| Formula | Space group | Functional | Result |
|---|---|---|---|
| intermetallic SrMg2CuAu4 | R-3m | r2SCAN | shear modulus μ 19.3 GPa; Young's modulus (Y) 52.8 GPa; Poisson's ratio ν 0.37; crystallographic density D_x 10.1 g/cm³; bulk modulus (K) 66.7 GPa; universal anisotropy index A^U 2.4 |
| CaGeSi4 | P-3m1 | r2SCAN | shear modulus μ 52 GPa; Young's modulus (Y) 126 GPa |
| intermetallic CaIrIn5 | P4/mmm | r2SCAN | shear modulus μ 35.6 GPa; Young's modulus (Y) 91.0 GPa; Poisson's ratio ν 0.28; crystallographic density D_x 8.20 g/cm³; bulk modulus (K) 67.7 GPa; universal anisotropy index A^U 0.17 |
| La2GeSi | Amm2 | r2SCAN | shear modulus μ 40.5 GPa; Young's modulus (Y) 101 GPa; Poisson's ratio ν 0.25; crystallographic density D_x 5.96 g/cm³; bulk modulus (K) 64.8 GPa; universal anisotropy index A^U 0.62 |
| Ag2HgSnTeSe3 | Cm | r2SCAN+rVV10 | shear modulus μ 11.7 GPa; Young's modulus (Y) 31.8 GPa; Poisson's ratio ν 0.37; crystallographic density D_x 6.47 g/cm³; bulk modulus (K) 38.8 GPa; universal anisotropy index A^U 1.3 |
| SbF5 | I4/m | r2SCAN+rVV10 | shear modulus μ 24.6 GPa; Young's modulus (Y) 58.5 GPa; Poisson's ratio ν 0.19; crystallographic density D_x 4.55 g/cm³; bulk modulus (K) 20.9 GPa; universal anisotropy index A^U 4.9 |
| intermetallic BaIn2GaSn | Imm2 | r2SCAN | shear modulus μ 14.9 GPa; Young's modulus (Y) 40.0 GPa; Poisson's ratio ν 0.34; crystallographic density D_x 6.31 g/cm³; bulk modulus (K) 42.3 GPa; universal anisotropy index A^U 4.5 |
| zinc beryllium telluride ZnBe2Te3 | Imm2 | r2SCAN | shear modulus μ 36 GPa; Young's modulus (Y) 88 GPa |
| intermetallic LaMg9Zn3 | C2/m | r2SCAN | shear modulus μ 37.1 GPa; Young's modulus (Y) 88.5 GPa; Poisson's ratio ν 0.19; crystallographic density D_x 3.33 g/cm³; bulk modulus (K) 47.9 GPa; universal anisotropy index A^U 0.14 |
| C3H6N2O4 | P21/c | r2SCAN+rVV10 | shear modulus μ 7.7 GPa; Young's modulus (Y) 19.6 GPa; Poisson's ratio ν 0.28; crystallographic density D_x 1.71 g/cm³; bulk modulus (K) 14.3 GPa; universal anisotropy index A^U 2.1 |
| thallium platinum sulfide TlPt2S3 | P-3m1 | r2SCAN | shear modulus μ 20.6 GPa; Young's modulus (Y) 51.7 GPa; Poisson's ratio ν 0.26; crystallographic density D_x 8.56 g/cm³; bulk modulus (K) 24.9 GPa; universal anisotropy index A^U 3.5 |
| Sr2ZnSbAs | Cmc2_1 | r2SCAN+rVV10 | shear modulus μ 28.3 GPa; Young's modulus (Y) 68.8 GPa; Poisson's ratio ν 0.21; crystallographic density D_x 4.90 g/cm³; bulk modulus (K) 38.9 GPa; universal anisotropy index A^U 0.27 |